formula & symmetry & case & functional & remark & result \\
\hline
(100)-oriented BaSO₄ surface & Pnma, #62 & thickness t = 13.3 Å & HSE06 & - & γ_surf 0.56 J m⁻² \\
Zr₂Zn₂Ga & Cmmm, #65 & - & r2SCAN & - & perceptual lightness L* 75; a* value 3; colour coordinate b* 0.00; C* value in CIELAB color space 3 \\
BaCaZnP2 & Cmc21 & - & r2SCAN+rVV10 & - & minimum zinc–phosphorus bond distance d_min 2.46 Å; minimum calcium–phosphorus bond distance d_min 2.83 Å; minimum barium–phosphorus bond distance d_min 3.18 Å \\
ordered Y₂Sn₀.₅Ge₀.₅Te & I4̄m2, #119 & - & r2SCAN+rVV10 & - & single-crystal elastic constant C11 162 GPa; single-crystal elastic constant C12 16.3 GPa; single-crystal elastic constant C13 17.7 GPa; single-crystal elastic constant C33 139 GPa; single-crystal elastic constant C44 27.1 GPa; single-crystal elastic constant C66 28.5 GPa \\
Fr₄NaCd₃F₁₂ & Im3̄m, #229 & - & r2SCAN & - & electronic density of states N(EF) with SO coupling 0.36 per eV per atom \\
Ti6InGe & Amm2 & - & r2SCAN & - & mean atoms-in-molecules (AIM) charge on Ti 0.58 e; mean atoms-in-molecules (AIM) charge on In -1.66 e; mean atoms-in-molecules (AIM) charge on Ge -1.79 e \\
ScIr3B & Pm-3m & - & r2SCAN & - & shear modulus μ 131 GPa; modulus of elasticity in tension 337 GPa \\
LaGdS2 & R-3m & - & r2SCAN & - & heat of formation -2.35 eV per atom \\
Ca3Au2Ga4 & C2/m & - & r2SCAN & - & interband ε2 at 0.5 eV 50; interband ε2 at 0.75 eV 30; interband ε2 at 1 eV 27; interband ε2 at 1.25 eV 26; interband ε2 at 1.5 eV 30; interband ε2 at 2 eV 24 \\
LaMnAl11 & C2/m & - & r2SCAN & - & single-crystal elastic constant C46 -8.5 GPa \\
Al₂VO₄ & P3̄m1, #164 & - & r2SCAN+U & - & total magnetic moment per atom 0.00 μB/atom \\
La₄As₂PTe & P2/m, #10 & - & r2SCAN+rVV10 & - & volume-normalized absorption cross section of a small nanosphere in water (400–700 nm) 9.6 μm²/μm³; volume-normalized absorption cross section of a small nanosphere in water (700–1350 nm) 4.9 μm²/μm³ \\
V₃Fe₄Al & Pmmm, #47 & - & r2SCAN & - & V 3d partial density of states at the Fermi level per eV per V atom 0.73; Fe 3d partial density of states at the Fermi level per eV per Fe atom 1.10; Al 3p partial density of states at the Fermi level per eV per Al atom 0.19 \\
ordered Sc₂GeTe₀.₂₅Se₀.₇₅ & R3̄m, #166 & with the lattice vectors of Sc₈Si₄TeSe₃ & PBEsol & doubtful: differences from other cells or methods may come from unequal k-meshes, smearings or other settings & Voigt–Reuss–Hill shear modulus 44.92 GPa; E_Hill 114.5 GPa; elastic modulus C11 136.1 GPa; elastic modulus C12 53.67 GPa; elastic modulus C13 61.64 GPa; elastic modulus C33 133.6 GPa \\
Y₂RhAl & P2₁/m, #11 & - & r2SCAN & - & Y 4d partial density of states at the Fermi level per eV per Y atom 0.88; Rh 4d partial density of states at the Fermi level per eV per Rh atom 0.30; Al 3p partial density of states at the Fermi level per eV per Al atom 0.73 \\
BaAl2Se4 & I4/m & - & r2SCAN+rVV10 & - & per-atom electron population of the occupied Ba(5p) states 6.0; VBM-referenced center of mass of the occupied Ba 5p partial DOS -12.67 eV; per-atom electron population of the occupied Al(3p) states 1.7; per-atom electron population of the occupied Se(4p) states 4.8; VBM-referenced center of mass of the occupied Se 4p partial DOS -1.67 eV \\
ScPtPdIn & F-43m & -3.6% biaxial strain in the (111) plane & HSE06 & - & atomic volume 16.8 Å³/atom \\
InSnO₃ & P3̄1m, #162 & -2.4% equibiaxial strain in (0001) & mTASK & - & median photon energy hν for optical transitions 8.472 eV \\
amorphous Ta0.9Y0.1O2.4 on GaN & - & - & dielectric-dependent PBE0 & a learned potential made the glass & computed gate dielectric bandgap 5.567 eV \\
Ca₃AgAl₃ & C2/m, #12 & - & r2SCAN & - & width of the photon-energy range with hyperbolic dispersion 0.00 eV; mean imaginary part of the interband dielectric function from 800 to 2500 nm 33 \\
ZnSiAsP & Cc & - & r2SCAN & - & frequency of the most intense Raman mode 281 cm⁻¹; percent of the area under the Raman spectrum due to the strongest band 28; Raman efficiency of the strongest peak 920 ×10⁻⁹ per cm per sr; total Raman scattering efficiency 3300 ×10⁻⁹ per cm per sr; Tr(ε∞)/3 10.21 \\
LiTlNd2Mo4O16 & C2/c & Nd vacancy, in the growth that favours it most & r2SCAN with HSE06 band edges & further charges may be stable & defect formation energy at the valence band maximum (q = -2) 5.42 eV; defect formation energy at the valence band maximum (q = -3) 7.08 eV \\
CdInBr₃ & Pnma, #62 & - & DD-r2SCANH with spin-orbit coupling & - & computed energy band gap 3.52 eV \\
FrAl(SO4)2 & P-3 & - & r2SCAN & - & energy above hull (E_hull) 0.0 meV atom⁻¹; density ρ 4.06 g cm⁻³; SOC-corrected formation energy -2.045 eV per atom \\
Ca₆Mg₂O & Fm3̄m, #225 & - & r2SCAN & - & intraband plasma frequency Ωp 3.0 eV; Fermi-surface rms of the electron group velocity 0.32 ×10⁶ m/s; density of states at the Fermi level for both spins 1.00 per eV per atom; EPC constant λ 0.31; electron–phonon transport coupling constant λtr 0.34; energy below which phonons contribute 50% of the transport coupling constant λtr 18 meV \\
KPt₂S₃ & R3̄m, #166 & - & r2SCAN shifted to the HSE06 gap & - & computed blueshift of the absorption onset from the bandgap 0.03 eV; direct optical absorption onset E_onset at 10 μm⁻¹ 2.56 eV; α_direct at λ = 589 nm 0.00 per μm; η_max of an ideal 0.5 μm thick solar cell (direct transitions only) 19.0 % \\
Na₂NpTeO₇ & Ama2, #40 & - & HSE06 & - & computed minimum direct band gap 3.48 eV \\
AgAlI4 & I-4 & - & HSE06 & - & computed energy band gap 4.11 eV \\
Mg₀.₆₈₇₅Hg₀.₃₁₂₅S/GaAs on a (110) GaAs substrate & - & - & HSE06 + SOC & - & valence band lineup (Mg0.6875Hg0.3125S measured from GaAs) -1.594 eV; computed band gap Eg of Mg0.6875Hg0.3125S 2.590 eV; computed band gap Eg of GaAs 1.304 eV \\
amorphous Si75Ba15Al10 oxynitride with 16% N & - & - & r2SCAN+rVV10 & a learned potential made the glass; the cells have voids & cv (harmonic, 500 K) 0.758 J g⁻¹ K⁻¹; cv (harmonic, 600 K) 0.804 J g⁻¹ K⁻¹ \\
Sn₂Te₃ & R3̄m, #166 & +2.4% equibiaxial strain in (0001) & LDA & doubtful & energy difference ΔE with respect to the unstrained lattice 3.741 meV atom⁻¹ \\
AgZn₂GaO₄ & I4̄2m, #121 & Tb substitutional on Ag & r2SCAN with HSE06 band edges & further charges may be stable; 4f levels left out & E(+2/+1) - E_VBM 1.53 eV; E_CBM - E(+2/+1) 0.11 eV; E(+1/0) - E_VBM 1.62 eV; donor ionization energy (+1/0) 0.03 eV \\